Simulation summary

Calculations on Tl₂SeBr₄ in I4/mmm, No. 139 with HSEsol yield a magnetic moment of 0.00 μB/formula unit.
With DFT-r2SCAN, we obtain for AgIn₂AsS₂ in Cmc2₁, No. 36 a total magnetic moment per formula unit of 0.00 μB.
With DFT-r2SCAN, we obtain for LiBa3Bi2 in I4/mmm a net moment of 0.00 μB/formula unit.
Calculations on La₄Be₆₃Si₄ in P6̄, No. 174 with DFT-r2SCAN yield a total spin moment of 0.00 μB per formula unit.
With DFT-HSE06, we obtain for RuNi8 in I4/mmm a net moment of 8.95 μB/formula unit.
With r2SCANh, we obtain for CaLaReH₆ in F4̄3m, No. 216 a net moment of 0.00 μB/formula unit.
Calculations on TiOBr (titanium oxybromide) in Pmmn, No. 59 with r2SCANh (remark: in its own antiferromagnetic order) yield a magnetic moment of 0.00 μB per formula unit.
Calculations on La2N in R-3m with DFT (LDA) yield a magnetic moment per formula unit of 0.00 μB.
With DFT-r2SCAN, we obtain for Sc₂FeGe₂ in Pbam, No. 55 a net moment of 0.00 μB per formula unit.
With r2SCAN+rVV10, we obtain for RbEuCl₃ in R3c, No. 161 a net magnetic moment of 7.0 μB per formula unit.
Calculations on Mg₃FeAl₁₂Si₄O₂₄(BO₃)₄ in Pm, No. 6 with r2SCAN+U yield a net magnetic moment of 0.00 μB per formula unit.
With DFT-HSE06, we obtain for AlSiTe in R3̄m, No. 166 a magnetic moment of 0.00 μB/formula unit.